First-principles data

DFT (r2SCAN) gives orthorhombic PdNa$_2$O$_2$ [#71] a net magnetisation of 0.00 μB per formula unit.
r2SCAN+U gives Cu3ZnV4O14 [P1] (remark: the magnetic order is undecided) a net magnetisation of 1.00 μB per formula unit.
r2SCAN+U gives CaFeRuO4 [P21/m] a net magnetisation of 1.00 μB per formula unit.
DFT (r2SCAN) gives ScFe4Al8 [I4/mmm] a net magnetisation of 6.66 μB per formula unit.
WC gives trigonal Ti$_2$LuScO$_6$ [#164] (remark: another spin order may be lower) a net magnetisation of 0.62 μB per formula unit.
r2SCAN+rVV10 gives RbIO3 [R3m] a net magnetisation of 0.00 μB per formula unit.
hybrid DFT (HSE06) gives rhombohedral CuFeO$_3$ [#148] (remark: doubtful) a net magnetisation of 0.00 μB per formula unit.
DFT (r2SCAN) gives tetragonal Al$_2$Ga$_2$Ru$_4$Si [#139] a net magnetisation of 0.00 μB per formula unit.